DFT results

Calculations on Sn₃Ni₂CoPd₆ (space group C2/m) with PBEsol yield a unit-cell volume (24 atoms) of 353.0 Å³ and a volume per atom of 14.71 Å³.